Calculated properties

## CaY<sub>2</sub>Sb<sub>2</sub> (P4/mbm)
r2SCAN+rVV10 results
(ρλ)_max (worst transport axis): 93.7 ×10⁻¹⁶ Ω m²

## Sr<sub>4</sub>IrAu (P4/mmm)
DFT-r2SCAN results
(ρλ)_max (worst transport axis): 107 ×10⁻¹⁶ Ω m²

## La<sub>8</sub>Ge<sub>5</sub>Bi (I-4)
DFT-r2SCAN results
(ρλ)_max (worst transport axis): 103 ×10⁻¹⁶ Ω m²

## CaPdAg3 (P21/m)
DFT-r2SCAN results
(ρλ)_max (worst transport axis): 16.1 ×10⁻¹⁶ Ω m²

## Y2NiSi (Amm2)
DFT-r2SCAN results
(ρλ)_max (worst transport axis): 60.5 ×10⁻¹⁶ Ω m²

## Zr<sub>4</sub>CO (Pnc2)
DFT-r2SCAN results
(ρλ)_max (worst transport axis): 29.5 ×10⁻¹⁶ Ω m²

## La<sub>2</sub>MgPt<sub>3</sub>Si<sub>4</sub> (P-4m2)
DFT-r2SCAN results
(ρλ)_max (worst transport axis): 43.8 ×10⁻¹⁶ Ω m²

## Hf<sub>2</sub>Au<sub>6</sub>In (C2/m)
DFT-r2SCAN results
(ρλ)_max (worst transport axis): 34.2 ×10⁻¹⁶ Ω m²

## LuTiGe (P4/nmm)
DFT-r2SCAN results
(ρλ)_max (worst transport axis): 62.3 ×10⁻¹⁶ Ω m²
current spin polarization: -7 %

## CdAm6Si2S14 (P3)
DFT-r2SCAN results
(ρλ)_max (worst transport axis): 591 ×10⁻¹⁶ Ω m²
current spin polarization: 100 %

## La<sub>2</sub>RuPd (P4/mmm)
DFT-r2SCAN results
(ρλ)_max (worst transport axis): 31.4 ×10⁻¹⁶ Ω m²

## Ba<sub>4</sub>GaBi (C2/c)
DFT-r2SCAN results
(ρλ)_max (worst transport axis): 124 ×10⁻¹⁶ Ω m²
current spin polarization: 9 %